Task: estimate the r2SCAN meta-GGA result for Fe5Co3 (P2/m).
Answer: J$_{s}$ 2.47 T and spin polarization ratio at the Fermi level -27 %